First-principles data

* wurtzite CdSe (space group P63mc): r²SCAN unit cell volume 115.7 Å³, number of formula units Z 2